α-Si3N4 (P31c)
functional: PBE
volume of the conventional unit cell (28 atoms): 301.8 Å³